First-principles data

Crystal, Symmetry, Functional, Result
Rh₅TiHf₂, "Pbam, #55", r2SCAN meta-GGA, field gradient Vzz (Hf) -2.28 ×10²¹ V/m²; field gradient's asymmetry (Hf) 0.43; quadrupole coupling size (Hf) 186 MHz; highest NQR line (Hf) 39.0 MHz; field gradient Vzz (Ti) 2.60 ×10²¹ V/m²; field gradient's asymmetry (Ti) 0.71
FeMgLa₄, "Immm, #71", r2SCAN meta-GGA, field gradient Vzz (Mg) 0.10 ×10²¹ V/m²; field gradient's asymmetry (Mg) 0.40; quadrupole coupling size (Mg) 0.492 MHz; highest NQR line (Mg) 0.143 MHz; field gradient Vzz (Fe) 2.02 ×10²¹ V/m²; field gradient's asymmetry (Fe) 0.87
In₇Y, "Fm3̄m, #225", r2SCAN meta-GGA, field gradient Vzz (Y) 0.00 ×10²¹ V/m²
antiperovskite PtFe₃N, -, r2SCAN meta-GGA, field gradient Vzz (Fe) -3.98 ×10²¹ V/m²; field gradient's asymmetry (Fe) 0.00; field gradient Vzz (Pt) 0.00 ×10²¹ V/m²; field gradient Vzz (N) 0.00 ×10²¹ V/m²
Ir₄Mg₄La₃, "Immm, #71", r2SCAN meta-GGA, field gradient Vzz (Mg) -0.56 ×10²¹ V/m²; field gradient's asymmetry (Mg) 0.20; quadrupole coupling size (Mg) 2.70 MHz; highest NQR line (Mg) 0.805 MHz
strontium zinc oxide, "P3₁21, #152", r2SCAN meta-GGA, field gradient Vzz (Sr) 5.60 ×10²¹ V/m²; field gradient's asymmetry (Sr) 0.81; quadrupole coupling size (Sr) 41.3 MHz; highest NQR line (Sr) 6.50 MHz; field gradient Vzz (Zn) -5.88 ×10²¹ V/m²; field gradient's asymmetry (Zn) 0.51
Sn₄Pd₃NiSr₂, "P4̄m2, #115", r2SCAN meta-GGA, field gradient Vzz (Sr) 1.21 ×10²¹ V/m²; field gradient's asymmetry (Sr) 0.13; quadrupole coupling size (Sr) 8.91 MHz; highest NQR line (Sr) 1.48 MHz; field gradient Vzz (Ni) -0.35 ×10²¹ V/m²; field gradient's asymmetry (Ni) 0.00
ZrRh2Pd, P4/mmm, r2SCAN meta-GGA, field gradient Vzz (Pd) -4.70 ×10²¹ V/m²; field gradient's asymmetry (Pd) 0.00; quadrupole coupling size (Pd) 75.1 MHz; highest NQR line (Pd) 22.5 MHz
Sn₃AgSr, "I4mm, #107", r2SCAN meta-GGA, field gradient Vzz (Sr) 0.63 ×10²¹ V/m²; field gradient's asymmetry (Sr) 0.00; quadrupole coupling size (Sr) 4.66 MHz; highest NQR line (Sr) 0.777 MHz; field gradient Vzz (Ag) -2.25 ×10²¹ V/m²; field gradient's asymmetry (Ag) 0.00
Ga₆Ag₂Ca, "Immm, #71", r2SCAN meta-GGA, field gradient Vzz (Ca) -1.15 ×10²¹ V/m²; field gradient's asymmetry (Ca) 0.79; quadrupole coupling size (Ca) 1.14 MHz; highest NQR line (Ca) 0.228 MHz; field gradient Vzz (Ag) -3.70 ×10²¹ V/m²; field gradient's asymmetry (Ag) 1
Na₂CsSbBr₆, "R3, #146", r2SCAN+rVV10, field gradient Vzz (Cs) 5.33 ×10²¹ V/m²; field gradient's asymmetry (Cs) 0.00; quadrupole coupling size (Cs) 0.442 MHz; highest NQR line (Cs) 0.095 MHz; field gradient Vzz (Sb) -2.71 ×10²¹ V/m²; field gradient's asymmetry (Sb) 0.00
Ba₄OSe₂S, "Imma, #74", r2SCAN+rVV10, field gradient Vzz (O) -1.26 ×10²¹ V/m²; field gradient's asymmetry (O) 0.79; quadrupole coupling size (O) 0.777 MHz; highest NQR line (O) 0.213 MHz; field gradient Vzz (S) -0.96 ×10²¹ V/m²; field gradient's asymmetry (S) 0.84
Rb₄I₃Br, "Cmmm, #65", r2SCAN+rVV10, field gradient Vzz (Br) 0.73 ×10²¹ V/m²; field gradient's asymmetry (Br) 0.88; quadrupole coupling size (Br) 5.47 MHz; highest NQR line (Br) 3.07 MHz
Na2LaAcTe4, P2/m, r2SCAN+rVV10, field gradient Vzz (La) 1.37 ×10²¹ V/m²; field gradient's asymmetry (La) 0.21; quadrupole coupling size (La) 6.83 MHz; highest NQR line (La) 1.46 MHz; field gradient Vzz (Ac) 4.12 ×10²¹ V/m²; field gradient's asymmetry (Ac) 0.37
CsAcSe2, R-3m, r2SCAN+rVV10, field gradient Vzz (Se) 0.20 ×10²¹ V/m²; field gradient's asymmetry (Se) 0.00
hexagonal Laves phase Ru₂Sc, -, r2SCAN meta-GGA, field gradient Vzz (Sc) 0.13 ×10²¹ V/m²; field gradient's asymmetry (Sc) 0.00; quadrupole coupling size (Sc) 0.673 MHz; highest NQR line (Sc) 0.144 MHz
GdRbTeS, "R3m, #160", r2SCAN+rVV10, field gradient Vzz (Rb) -4.68 ×10²¹ V/m²; field gradient's asymmetry (Rb) 0.00; quadrupole coupling size (Rb) 15.1 MHz; highest NQR line (Rb) 7.56 MHz; field gradient Vzz (Gd) 4.15 ×10²¹ V/m²; field gradient's asymmetry (Gd) 0.00
Ca2Pt4CuGa3, P-4m2, r2SCAN meta-GGA, field gradient Vzz (Ca) 1.45 ×10²¹ V/m²; field gradient's asymmetry (Ca) 0.18; quadrupole coupling size (Ca) 1.43 MHz; highest NQR line (Ca) 0.306 MHz; field gradient Vzz (Cu) -0.36 ×10²¹ V/m²; field gradient's asymmetry (Cu) 0.00
Sr2CuH6, I4/mmm, r2SCAN meta-GGA, field gradient Vzz (Sr) -0.13 ×10²¹ V/m²; field gradient's asymmetry (Sr) 0.00; quadrupole coupling size (Sr) 0.927 MHz; highest NQR line (Sr) 0.154 MHz; field gradient Vzz (Cu) -4.04 ×10²¹ V/m²; field gradient's asymmetry (Cu) 0.00
SrAgAu2Ga, I-4m2, r2SCAN meta-GGA, field gradient Vzz (Ga) -3.00 ×10²¹ V/m²; field gradient's asymmetry (Ga) 0.00; quadrupole coupling size (Ga) 12.4 MHz; highest NQR line (Ga) 6.20 MHz
CsIO3, Pmn21, r2SCAN meta-GGA, field gradient Vzz (Cs) 2.79 ×10²¹ V/m²; field gradient's asymmetry (Cs) 0.53; quadrupole coupling size (Cs) 0.232 MHz; highest NQR line (Cs) 0.048 MHz; field gradient Vzz (I) -52.4 ×10²¹ V/m²; field gradient's asymmetry (I) 0.00
CuIr₃Sr₂Sb₄, "P4̄m2, #115", r2SCAN meta-GGA, field gradient Vzz (Sr) -1.71 ×10²¹ V/m²; field gradient's asymmetry (Sr) 0.52; quadrupole coupling size (Sr) 12.6 MHz; highest NQR line (Sr) 2.06 MHz; field gradient Vzz (Cu) 0.58 ×10²¹ V/m²; field gradient's asymmetry (Cu) 0.00
C₁₅H₁₁BrO₃S, "P1̄, #2", r2SCAN+rVV10, field gradient Vzz (S) 2.88 ×10²¹ V/m²; field gradient's asymmetry (S) 0.15; quadrupole coupling size (S) 4.84 MHz; highest NQR line (S) 2.43 MHz; field gradient Vzz (Br) 81.8 ×10²¹ V/m²; field gradient's asymmetry (Br) 0.12
Mg5In2Ga2, Cmce, r2SCAN meta-GGA, field gradient Vzz (In) -9.12 ×10²¹ V/m²; field gradient's asymmetry (In) 0.60; quadrupole coupling size (In) 170 MHz; highest NQR line (In) 27.5 MHz; field gradient Vzz (Ga) 1.36 ×10²¹ V/m²; field gradient's asymmetry (Ga) 0.28
Sn₆Co₄Hf, "I4̄2m, #121", r2SCAN meta-GGA, field gradient Vzz (Hf) 11.3 ×10²¹ V/m²; field gradient's asymmetry (Hf) 0.00; quadrupole coupling size (Hf) 924 MHz; highest NQR line (Hf) 198 MHz; field gradient Vzz (Co) -2.19 ×10²¹ V/m²; field gradient's asymmetry (Co) 0.11
Al₃Sc₂La, "P4/mmm, #123", r2SCAN meta-GGA, field gradient Vzz (La) -9.73 ×10²¹ V/m²; field gradient's asymmetry (La) 0.00; quadrupole coupling size (La) 48.5 MHz; highest NQR line (La) 10.4 MHz; field gradient Vzz (Sc) 0.41 ×10²¹ V/m²; field gradient's asymmetry (Sc) 0.00
In₆Ni₃La, "Pmmn, #59", r2SCAN meta-GGA, field gradient Vzz (La) 8.73 ×10²¹ V/m²; field gradient's asymmetry (La) 0.54; quadrupole coupling size (La) 43.5 MHz; highest NQR line (La) 9.03 MHz
Bi₂CuNi, "P3̄m1, #164", r2SCAN meta-GGA, field gradient Vzz (Ni) -2.08 ×10²¹ V/m²; field gradient's asymmetry (Ni) 0.00; quadrupole coupling size (Ni) 8.16 MHz; highest NQR line (Ni) 4.08 MHz; field gradient Vzz (Cu) -4.12 ×10²¹ V/m²; field gradient's asymmetry (Cu) 0.00
HfLa₃K₃S₈, "R3̄m, #166", r2SCAN+rVV10, field gradient Vzz (K) -1.61 ×10²¹ V/m²; field gradient's asymmetry (K) 0.20; quadrupole coupling size (K) 2.35 MHz; highest NQR line (K) 1.18 MHz; field gradient Vzz (La) 9.22 ×10²¹ V/m²; field gradient's asymmetry (La) 0.22
SnCrK₂Br₆, "P2₁/c, #14", r2SCAN+U+rVV10, field gradient Vzz (K) -0.59 ×10²¹ V/m²; field gradient's asymmetry (K) 0.22; quadrupole coupling size (K) 0.862 MHz; highest NQR line (K) 0.434 MHz; field gradient Vzz (Cr) 8.85 ×10²¹ V/m²; field gradient's asymmetry (Cr) 0.55
TaOSCl₇, "Pnma, #62", r2SCAN+rVV10, field gradient Vzz (Ta) 18.8 ×10²¹ V/m²; field gradient's asymmetry (Ta) 0.08; quadrupole coupling size (Ta) 1438 MHz; highest NQR line (Ta) 308 MHz; field gradient Vzz (O) 13.2 ×10²¹ V/m²; field gradient's asymmetry (O) 0.02
germanium ditelluride, "I4̄2d, #122", r2SCAN+rVV10, field gradient Vzz (Ge) 1.14 ×10²¹ V/m²; field gradient's asymmetry (Ge) 0.00; quadrupole coupling size (Ge) 5.38 MHz; highest NQR line (Ge) 0.897 MHz; field gradient Vzz (Te) -64.6 ×10²¹ V/m²; field gradient's asymmetry (Te) 0.45